First-principles data

Cs6Bi4O9 (No. 2) by DFT-r2SCAN → elastic shear modulus 8.4 GPa, E-modulus 22.2 GPa, Poisson ratio 0.33, crystal density 6.05 g/cm^3, incompressibility K 20.8 GPa, universal anisotropy index A^U 1.1
Ca2Mg(CO3)3 (P31c) by DFT-r2SCAN → elastic shear modulus 31.2 GPa, E-modulus 84.1 GPa, Poisson ratio 0.35, crystal density 2.80 g/cm^3, incompressibility K 89.8 GPa, universal anisotropy index A^U 1.4
SrLaCrO4 (No. 107) by r2SCAN+U → elastic shear modulus 89.0 GPa, E-modulus 224 GPa, Poisson ratio 0.26, crystal density 6.11 g/cm^3, incompressibility K 156 GPa, universal anisotropy index A^U 0.12
Ca2PdAu3In2 (No. 156) by DFT-r2SCAN → elastic shear modulus 27.7 GPa, E-modulus 74.3 GPa, Poisson ratio 0.34, crystal density 9.59 g/cm^3, incompressibility K 76.7 GPa, universal anisotropy index A^U 0.22
Pd6Au5Ge (No. 71) by DFT-r2SCAN → elastic shear modulus 40 GPa, E-modulus 110 GPa
LaNb2Ge2 (No. 139) by DFT-r2SCAN → elastic shear modulus 52.1 GPa, E-modulus 136 GPa, Poisson ratio 0.31, crystal density 7.47 g/cm^3, incompressibility K 118 GPa, universal anisotropy index A^U 5.4
ZrTiAs (No. 139) by DFT-r2SCAN → elastic shear modulus 77.2 GPa, E-modulus 197 GPa, Poisson ratio 0.27, crystal density 6.69 g/cm^3, incompressibility K 145 GPa, universal anisotropy index A^U 0.57
As16Te3 (No. 166) by r2SCAN+rVV10 → elastic shear modulus 25.0 GPa, E-modulus 62.4 GPa, Poisson ratio 0.25, crystal density 5.89 g/cm^3, incompressibility K 31.6 GPa, universal anisotropy index A^U 3.4
Sr3Ni2Zn2As4 (No. 164) by DFT-r2SCAN → elastic shear modulus 38.5 GPa, E-modulus 97.3 GPa, Poisson ratio 0.26, crystal density 5.60 g/cm^3, incompressibility K 67.7 GPa, universal anisotropy index A^U 0.20
HfTaGa (No. 46) by DFT-r2SCAN → elastic shear modulus 106 GPa, E-modulus 262 GPa, Poisson ratio 0.23, crystal density 13.2 g/cm^3, incompressibility K 163 GPa, universal anisotropy index A^U 0.15
TaCo2B2 (I4/mmm) by DFT-r2SCAN → elastic shear modulus 202 GPa, E-modulus 500 GPa, Poisson ratio 0.24, crystal density 11.2 g/cm^3, incompressibility K 316 GPa, universal anisotropy index A^U 0.19
NbRh6Pt2 (No. 12) by DFT-r2SCAN → elastic shear modulus 137 GPa, E-modulus 352 GPa, Poisson ratio 0.29, crystal density 14.1 g/cm^3, incompressibility K 273 GPa, universal anisotropy index A^U 0.40
Tl2Ti2O5 (No. 12) by DFT-r2SCAN → elastic shear modulus 23 GPa, E-modulus 63 GPa
RbBePO4 (Pna21) by DFT-r2SCAN → elastic shear modulus 38 GPa, E-modulus 95 GPa
Y2N (No. 166) by DFT-r2SCAN → elastic shear modulus 31 GPa, E-modulus 82 GPa
HoFe2Si2 (No. 139) by DFT-r2SCAN → elastic shear modulus 72 GPa, E-modulus 183 GPa
TbNiIn (P-62m) by DFT-r2SCAN → elastic shear modulus 27.0 GPa, E-modulus 73.8 GPa, Poisson ratio 0.37, crystal density 9.20 g/cm^3, incompressibility K 92.4 GPa, universal anisotropy index A^U 2.9
Y2AlN3 (No. 62) by DFT-r2SCAN → elastic shear modulus 92 GPa, E-modulus 225 GPa
K3TiCl6 (No. 14) by r2SCAN+U+rVV10 → elastic shear modulus 10.5 GPa, E-modulus 27.2 GPa, Poisson ratio 0.30, crystal density 2.36 g/cm^3, incompressibility K 22.3 GPa, universal anisotropy index A^U 0.20
Ba3Mn3O7 (Cc) by DFT-r2SCAN → elastic shear modulus 51 GPa, E-modulus 128 GPa
Mg2PdF6 (No. 162) by DFT-r2SCAN → elastic shear modulus 42 GPa, E-modulus 110 GPa
YGaAl2 (No. 123) by DFT-r2SCAN → elastic shear modulus 60 GPa, E-modulus 143 GPa
Mn5Si3 (No. 65) by DFT-r2SCAN → elastic shear modulus 85.3 GPa, E-modulus 204 GPa, Poisson ratio 0.20, crystal density 6.20 g/cm^3, incompressibility K 111 GPa, universal anisotropy index A^U 0.54; vs measured: Mn5Si3 (hexagonal, P63/mcm): density = 6.02 g/cm³ (theoretical density)
MgRhPtAl (No. 216) by DFT-r2SCAN → elastic shear modulus 38.4 GPa, E-modulus 107 GPa, Poisson ratio 0.40, crystal density 10.2 g/cm^3, incompressibility K 175 GPa, universal anisotropy index A^U 18
La3ScNi4 (Pmm2) by DFT-r2SCAN → elastic shear modulus 18 GPa, E-modulus 50 GPa
ZrNb2Mo2 (No. 63) by DFT-r2SCAN → elastic shear modulus 40.9 GPa, E-modulus 114 GPa, Poisson ratio 0.39, crystal density 8.77 g/cm^3, incompressibility K 172 GPa, universal anisotropy index A^U 2.7
Ti4CdC3 (No. 194) by DFT-r2SCAN → elastic shear modulus 107 GPa, E-modulus 263 GPa
C2H9N4NaO3S (No. 2) by r2SCAN+rVV10 → elastic shear modulus 8.7 GPa, E-modulus 23.0 GPa, Poisson ratio 0.33, crystal density 1.65 g/cm^3, incompressibility K 20.6 GPa, universal anisotropy index A^U 2.3
Ti4N3 (No. 12) by DFT-r2SCAN → elastic shear modulus 146 GPa, E-modulus 363 GPa, Poisson ratio 0.25, crystal density 5.16 g/cm^3, incompressibility K 238 GPa, universal anisotropy index A^U 0.14
C8H15AlN4O8P2 (No. 2) by r2SCAN+rVV10 → elastic shear modulus 9.1 GPa, E-modulus 24.2 GPa, Poisson ratio 0.32, crystal density 1.77 g/cm^3, incompressibility K 20.5 GPa, universal anisotropy index A^U 2.8
ordered Bi2Se1.5S1.5 (No. 160) by r2SCAN+D4 → elastic shear modulus 20 GPa, E-modulus 49 GPa
AlOF (Pnma) by DFT-r2SCAN → elastic shear modulus 65 GPa, E-modulus 160 GPa